Simulation summary

Formula	Space group	Functional	Result
GdAgP4O12	P21/c	r2SCAN meta-GGA	zz component of the Ag electric-field-gradient tensor in its principal axis system 4.45 ×10²¹ V/m²; EFG asymmetry (Ag) 0.60; zz component of the Gd electric-field-gradient tensor in its principal axis system 10.5 ×10²¹ V/m²; EFG asymmetry (Gd) 0.68; modulus of the gadolinium nuclear quadrupole coupling e²Qq/h 323 MHz; maximum gadolinium nuclear quadrupole resonance (NQR) frequency 173 MHz
NaBaP	P-62m	r²SCAN+rVV10	zz component of the Na electric-field-gradient tensor in its principal axis system -0.53 ×10²¹ V/m²; EFG asymmetry (Na) 0.33; modulus of the sodium nuclear quadrupole coupling e²Qq/h 1.33 MHz; maximum sodium nuclear quadrupole resonance (NQR) frequency 0.675 MHz; zz component of the Ba electric-field-gradient tensor in its principal axis system 11.9 ×10²¹ V/m²; EFG asymmetry (Ba) 0.07
Zr2SiAsTe2	P-4m2, tetragonal	r²SCAN+rVV10	zz component of the As electric-field-gradient tensor in its principal axis system -17.3 ×10²¹ V/m²; EFG asymmetry (As) 0.00; modulus of the arsenic nuclear quadrupole coupling e²Qq/h 130 MHz; maximum arsenic nuclear quadrupole resonance (NQR) frequency 64.9 MHz; zz component of the Te electric-field-gradient tensor in its principal axis system -3.19 ×10²¹ V/m²; EFG asymmetry (Te) 0.67
Rb2AgCoO4	Amm2	r²SCAN+U	zz component of the Ag electric-field-gradient tensor in its principal axis system -6.49 ×10²¹ V/m²; EFG asymmetry (Ag) 0.31; zz component of the Co electric-field-gradient tensor in its principal axis system 14.7 ×10²¹ V/m²; EFG asymmetry (Co) 0.07; modulus of the cobalt nuclear quadrupole coupling e²Qq/h 149 MHz; maximum cobalt nuclear quadrupole resonance (NQR) frequency 31.9 MHz
ZrPd5Pt2	Pbam	r2SCAN meta-GGA	zz component of the Zr electric-field-gradient tensor in its principal axis system 3.68 ×10²¹ V/m²; EFG asymmetry (Zr) 0.00; modulus of the zirconium nuclear quadrupole coupling e²Qq/h 15.7 MHz; maximum zirconium nuclear quadrupole resonance (NQR) frequency 4.70 MHz
C7H5Cl5OTi	P-1, triclinic	r²SCAN+rVV10	zz component of the Ti electric-field-gradient tensor in its principal axis system 1.69 ×10²¹ V/m²; EFG asymmetry (Ti) 0.66; modulus of the titanium nuclear quadrupole coupling e²Qq/h 10.1 MHz; maximum titanium nuclear quadrupole resonance (NQR) frequency 2.06 MHz; zz component of the O electric-field-gradient tensor in its principal axis system -13.3 ×10²¹ V/m²; EFG asymmetry (O) 0.46
Sr-Ir-Cu-Ga compound Sr2IrCuGa4	Amm2, orthorhombic	r2SCAN meta-GGA	zz component of the Cu electric-field-gradient tensor in its principal axis system -2.03 ×10²¹ V/m²; modulus of the copper nuclear quadrupole coupling e²Qq/h 10.8 MHz; maximum copper nuclear quadrupole resonance (NQR) frequency 5.43 MHz
Li2NaSbCl6	R3, rhombohedral	r2SCAN meta-GGA	zz component of the Na electric-field-gradient tensor in its principal axis system 0.082 ×10²¹ V/m²; EFG asymmetry (Na) 0.00; modulus of the sodium nuclear quadrupole coupling e²Qq/h 0.207 MHz; maximum sodium nuclear quadrupole resonance (NQR) frequency 0.103 MHz; zz component of the Sb electric-field-gradient tensor in its principal axis system -4.41 ×10²¹ V/m²; EFG asymmetry (Sb) 0.00